DFT results

At the r2SCAN+rVV10 level, a-Si0.25Sb0.07Te0.68 (remark: a learned potential made the glass; its conductivities tend to be high) shows a 300 K min. thermal conductivity (Cahill-Pohl) of 0.23 W/(m K), a high-T Cahill-Watson-Pohl minimum thermal conductivity of 0.23 W/(m K), a longitudinal elastic wave speed of 2.16 km s⁻¹ and a shear wave velocity of 1.18 km s⁻¹. At the r2SCAN+rVV10 level, W2C(101) on top of CuNbO3(110) shows a shortest interfacial contact distance of 1.93 Å and an interface dipole (ID) of -0.88 eV. At the HSE06 with spin–orbit coupling level, n-type carriers in Nb2FePdSn2 [#122] shows a S (600 K, doping 1e+18 cm⁻³) of -622 μV K⁻¹, a S (600 K, doping 1e+19 cm⁻³) of -434 μV K⁻¹, a S (600 K, doping 1e+20 cm⁻³) of -242 μV K⁻¹ and a S (600 K, doping 1e+21 cm⁻³) of -97 μV K⁻¹. At the revPBE+D3 level, SrHI3O9 [#14] shows a lattice parameter a of 7.150 Å, a b-axis length of 16.025 Å, a lattice parameter c of 7.385 Å and a β of 93.60 deg. At the r2SCAN meta-GGA level, Ba4Ir3TaO12 [#166] shows an O 2p orbital occupancy per atom of 5.0 and a barycentre of the filled part of the O 2p band referenced to the valence band edge Ev of -4.18 eV. At the r2SCAN+rVV10 level, AlPS4 [I222] (at 600 K) shows a phonon thermal conductivity of 3.0 W/(m K), a kL (no isotope scattering) of 3.0 W/(m K), a κph with boundary scattering for 100 nm grains of 2.6 W/(m K), a lattice thermal diffusivity of 1.9 mm²/s, a ρc_v of 1.61 MJ/(m³ K) and an anharmonic phonon line width in % of frequency (heat-capacity-weighted average) of 6.5. According to r2SCAN meta-GGA, AlGe2Sb [#122] (biaxial ε∥ = +1.6%, (001) plane) has a lowest zone-center optical phonon frequency (negative if imaginary) of 69.11 cm⁻¹. According to r2SCAN+rVV10, CaHfCl6 [#163] has a hull distance of 0.0 meV atom⁻¹, an E_coh per atom of 4.51 eV atom⁻¹, a density of 3.19 g/cm^3 and a ΔEf with SOC of -2.415 eV atom⁻¹. At the PET-OMat-S (machine-learned potential) level, Ir4Ni [#166] shows a lowest zone-center optical phonon frequency (negative if imaginary) of 65.79 cm⁻¹. According to r2SCAN+rVV10, C14H18N2O5Zn [#15] has a hull distance of 146 meV atom⁻¹, an E_coh per atom of 4.75 eV atom⁻¹ and a density of 1.89 g/cm^3. According to r2SCAN+rVV10, RbAg2SbS4 [#154] has a me* (∥ ab) of 0.24 m_0 and an electron m* (∥ c) of 0.25 m_0. At the r2SCAN meta-GGA level, the 121Sb Mössbauer spectrum of La10In3Sb3 [P-62m] shows a δIS (Sb, rel. to InSb) of 1.24 mm/s, a Sb quadrupole coupling constant of 2.81 mm/s and an antimony electric field gradient (Vzz) of -6.41 ×10²¹ V/m².